O15 Te3 W2 [C2/c, No. 15] by r²SCAN, harmonic => r2SCAN ratio of the top to the bottom of the first phonon gap (1 if gapless) 1.17, highest frequency in the r²SCAN phonon dispersion 1061 cm⁻¹, minimum optical phonon frequency at q = 0 (r2SCAN, imaginary given as negative) 49 cm⁻¹, average vibrational frequency of Te (r2SCAN) 255 cm⁻¹, r2SCAN rms vibrational amplitude of Te per Cartesian direction at 298 K 0.05 Å, r2SCAN rms vibrational amplitude of Te per Cartesian direction at 0 K 0.0267 Å
B2 Ni1 W1 [P21/m, No. 11] by r²SCAN, harmonic => r2SCAN ratio of the top to the bottom of the first phonon gap (1 if gapless) 1.44, highest frequency in the r²SCAN phonon dispersion 853 cm⁻¹, minimum optical phonon frequency at q = 0 (r2SCAN, imaginary given as negative) 111 cm⁻¹, average vibrational frequency of Ni (r2SCAN) 156 cm⁻¹, r2SCAN rms vibrational amplitude of Ni per Cartesian direction at 298 K 0.085 Å, r2SCAN rms vibrational amplitude of Ni per Cartesian direction at 0 K 0.0454 Å
Cu2 K1 O4 Y1 [P4/mmm, No. 123] by r²SCAN, harmonic => r2SCAN ratio of the top to the bottom of the first phonon gap (1 if gapless) 1, highest frequency in the r²SCAN phonon dispersion 592 cm⁻¹, minimum optical phonon frequency at q = 0 (r2SCAN, imaginary given as negative) 123 cm⁻¹